Simulation summary

## Na₅H₇Se₄O₁₈ [P1̄], conduction electrons
HSE06+SOC results
highest power factor over relaxation time (300 K): 3.1 ×10¹⁰ W/(m K² s)
highest power factor over relaxation time (600 K): 8.4 ×10¹⁰ W/(m K² s)
highest power factor over relaxation time (900 K): 14 ×10¹⁰ W/(m K² s)

## P6/mmm NbAu2(10-10) on P-3m1 SrMg2N2(0001)
r2SCAN+rVV10 results
remark: this method failed a lab check: work of separation
work of separation: 2.37 J/m²

## scandium indium sulfide ScInS₂ [P6₃/mmc]
DFT-r2SCAN results
energy of formation: -1.51 eV per atom

## Sr₂Pd₄Ga₃ intermetallic [Cmce]
DFT-r2SCAN results
field gradient Vzz (Sr): 1.48 ×10²¹ V/m²
field gradient's asymmetry (Sr): 0.04
quadrupole coupling size (Sr): 10.9 MHz
highest NQR line (Sr): 1.82 MHz

## scandium zirconium indium nitride ScZr₂InN [P4/mmm]
DFT-r2SCAN results
absorption of a small sphere in water (400 to 700 nm): 10 μm²/μm³
absorption of a small sphere in water (700 to 1350 nm): 5.7 μm²/μm³

## La₂NS [R3̄m]
DFT-r2SCAN results
elastic constant (C11): 161 GPa
elastic constant (C12): 70.0 GPa
elastic constant (C13): 75.3 GPa
elastic constant (C33): 163 GPa
elastic constant (C44): 67.6 GPa
elastic constant (C14): 13.6 GPa

## Sm₄Si₂O₇Se₃ [I4₁/amd]
DFT-r2SCAN results
electron mass (in the ab plane): 3.7 m_e
electron mass (along c): 1.0 m_e

## Eu₂SI₂ [R3̄m]
r2SCAN+rVV10 results
band centre from the valence band top (filled shells, I 5p): -3.60 eV

## Ni₂AgIn₂ intermetallic, film, in (0001) orientation,, thickness: approx. 10 Å, indexing: ordered cell
optPBE-vdW results
work function: 4.37 eV

## YNiAuZn intermetallic [R3m], (0001) biaxial strain, ε = +2.25%
DFT-r2SCAN results
lattice constant a: 4.373 Å
lattice constant c: 13.48 Å
density: 9.144 g/cm³
mean distance to the nearest neighbour: 2.630 Å
shortest distance from Ni to its first shell of neighbours: 2.534 Å
longest distance from Ni to its first shell of neighbours: 3.064 Å

## NbSSe [P3m1]
r2SCAN+D3(BJ) results
volume: 20.7 Å³ per atom

## SrRh₂InSn intermetallic [P4/nmm]
DFT-r2SCAN results
nearest neighbours (Rh–Sn): 2.62 Å
nearest neighbours (Rh–In): 2.71 Å
nearest neighbours (Sr–Rh): 3.43 Å

## Bi₂SbSe₃ [P3̄m1], neutral Bi vacancy (VBi) (site 1 of 2), 36 atoms per supercell, pure elements as reference
HSE06+D3(BJ) results
remark: doubtful: it includes the strain energy of another functional's geometry
defect formation energy: 3.20 eV

## Ni₇GaAs₂Te₂ [I4/mmm]
DFT-r2SCAN results
mean Bader charge (Ni): -0.01 e
mean Bader charge (Ga): 0.42 e
mean Bader charge (As): -0.16 e
mean Bader charge (Te): 0.00 e

## ordered Ba₀.₅Sr₀.₅F [R3̄m]
DFT-r2SCAN results
energy of formation: -3.10 eV per atom

## junction between β-(In0.25Ga0.75)2O3 and β-AlIn0.5Ga0.5O3, (010) orientation, at the in-plane lattice constant of β-(In0.25Ga0.75)2O3
a dielectric-dependent hybrid+SOC results
remark: this method failed a lab check: barrier for holes
hole barrier from the first layer into the second: 0.060 eV